Computed values

Q: What does r2SCAN with spin–orbit coupling give for holes in Ca3In2As4 (Pnnm) (remark: The undoped crystal's own electrons and holes change the coefficient by 10 μV/K or more up to 10¹⁸ per cm³ at 900 K, and the second set's often at heavier doping and lower temperature too. Those values hang on the gap, and on giving electrons and holes the same relaxation time. r2SCAN usually makes a gap too narrow. HSE06 gives these bands a gap of 0.82 eV)?
A: The Seebeck coefficient at 300 K (doping 1e+18 per cm³) is 337 μV/K, the Seebeck coefficient at 300 K (doping 1e+19 per cm³) is 163 μV/K, the Seebeck coefficient at 300 K (doping 1e+20 per cm³) is 65 μV/K and the Seebeck coefficient at 300 K (doping 1e+21 per cm³) is 33 μV/K.

Task: estimate the r2SCAN+rVV10 result for tantalum pentafluoride (Pnma).
Answer: distance to the next valence band 0.00 eV

Task: estimate the HSE06 with spin–orbit coupling result for holes in Ca5Al2P6 (Pbam).
Answer: highest power factor over relaxation time (300 K) 16 ×10¹⁰ W/(m K² s), highest power factor over relaxation time (600 K) 24 ×10¹⁰ W/(m K² s) and highest power factor over relaxation time (900 K) 29 ×10¹⁰ W/(m K² s)

Task: estimate the rVV10 result for Hf4ZrS5Se5 (P3m1).
Answer: formation energy -1.49 eV per atom

Task: estimate the DFT-r2SCAN result for the 189Os Mössbauer spectrum of Li4OsH6 (R-3c).
Answer: isomer shift against a source of ¹⁸⁹Ir (Os) 0.37 mm/s

Q: What does DFT-r2SCAN give for Lu4Os7Ge6 (Im-3m)?
A: The nearest neighbours (Os–Ge) is 2.55 Å and the nearest neighbours (Lu–Os) is 2.92 Å.

Task: estimate the DFT-r2SCAN result for a neutral Zn-on-Se antisite (site 3 of 3) in Y6ZnSe5 (C2/m) (36 atoms per supercell).
Answer: density of states within about 0.4 eV of the Fermi level 0.369 states/eV per atom

Q: What does r2SCAN+U give for Co2Te3O8 (C2/c)?
A: The electron density of states mass is 4.4 m_e, the effective density of conduction states at 300 K is 2.3e+20 per cm³, the distance to the next conduction band of its spin is 0.00 eV, the hole mass is 6.8 m_e, the hole density of states mass is 6.1 m_e and the effective density of valence states at 300 K is 3.7e+20 per cm³.